We ran r²SCAN on PbGeO3 (space group Pm-3m) and found that its calculated bandgap is 0.15 eV. Measurements on PbGeO3 (phase not stated) find an optical gap of 3.94 eV (powder, nanostructure, flower-like microstructures of nanorods 100-300 nm wide, optical absorption edge).
We ran r2SCAN+rVV10 on monoclinic C6H18I4N2Pb (space group P21/c) and found that its in-plane electron effective mass is 0.31 m_e, its electron effective mass m_n* (density of states) is 0.91 m_e, its effective density of states in the conduction band at 300 K is 2.2e+19 cm⁻³, its energy separation between the two lowest conduction bands is 0.24 eV, its hole effective mass is 0.69 m_e and its in-plane hole mass is 0.46 m_e.
We ran AM05 on monoclinic SnSrCs2GeSe4 (space group Cm) (remark: doubtful) and found that its directional harmonic mean hole mass ⟨1/m_h*⟩⁻¹ is 0.542 m_e.
We ran HSE on orthorhombic K2InCl5·H2O(2 1 0) (space group Pnma) (outermost layer H, subsurface KClO, from the bulk band edges) and found that its E_vac − E_CBM is 2.55 eV.
When monoclinic MoZr5N6 (space group C2/m) is calculated with r²SCAN, the mean Bader effective charge Q_B of Zr is 2.05 e, the mean Bader effective charge Q_B of Mo is 1.17 e and the mean Bader effective charge Q_B of N is -1.90 e.
When orthorhombic PtLa2O4 (space group Cmce) is calculated with r²SCAN, the energy above the convex hull is 36 meV per atom, the energy of cohesion is 6.37 eV per atom, the D_calc is 8.35 g/cm³ and the spin-orbit-corrected formation energy per atom is -2.811 eV per atom.
When cubic HfMnF6 (space group Fm-3m) is calculated with r2SCAN+U, the electric field gradient V_zz at Mn is 0.00 ×10²¹ V/m², the electric field gradient V_zz at Hf is -0.005 ×10²¹ V/m², the asymmetry parameter η of the Hf EFG tensor is 0.00, the Hf NQCC (absolute value) is 0.444 MHz, the highest Hf NQR frequency is 0.095 MHz and the electric field gradient V_zz at F is 6.67 ×10²¹ V/m².
When monoclinic Pt4RhTa (space group C2/m) is calculated with r²SCAN, the volume-normalized absorption cross section of a small nanosphere in water (400–700 nm) is 11 μm²/μm³ and the volume-normalized absorption cross section of a small nanosphere in water (700–1350 nm) is 3.7 μm²/μm³.